Ru2Co11NiZn2 (I4/mmm) | GGA-PBEsol | ΔH_f 0.09 eV atom⁻¹
alpha-WC | r2SCAN meta-GGA | ΔH_f -0.18 eV atom⁻¹ [lab value: formation enthalpy = -38.1 kJ/mol (hexagonal, 298 K, error above 10%)]
Ag1 Ni1 O3 (Cmmm) | r2SCAN meta-GGA | ΔH_f -0.56 eV atom⁻¹
Hf2NbZn (P4/mmm) | r2SCAN meta-GGA | ΔH_f -0.08 eV atom⁻¹
Ag2 Al2 Y1 (I4/mmm) | GAM (remark: doubtful: it relaxed to a cell whose proportions differ from the given one's by over 8%) | ΔH_f 0.11 eV atom⁻¹
Hf3 P4 Sc1 (P3m1) | r2SCAN meta-GGA | ΔH_f -1.50 eV atom⁻¹
Pb1 Sn1 W6 (F4_132), 2:2 superlattice | r2SCAN meta-GGA | ΔH_f 0.61 eV atom⁻¹
In9 Ir2 La1 (P6/mmm) | MACE-MPA-0 (machine-learned potential) | ΔH_f -0.21 eV atom⁻¹
O16 Pt1 Zn7 (R-3) | r2SCANh | ΔH_f -0.72 eV atom⁻¹
C14H9CuN6S (P-1) | r2SCAN+rVV10 | ΔH_f 0.07 eV atom⁻¹
Cd3Zn2S4Te (Imm2) | r2SCAN meta-GGA | ΔH_f -0.79 eV atom⁻¹
BaZnF4 (Pnma) | r2SCAN meta-GGA | ΔH_f -3.40 eV atom⁻¹